Computed values

Calculations on Mn₂Rh₃Bi (#164) with r²SCAN yield a formation energy per atom of -0.3 eV atom⁻¹. Calculations on a (101̄0)-oriented surface of Ca₂Mg(CO₃)₃ (#159) with band alignment in G0W0 (on r2SCAN's bands) yield a G0W0 ionization potential of the most stable surface of 8.22 eV and a G0W0 electron affinity of the most stable surface of -0.33 eV.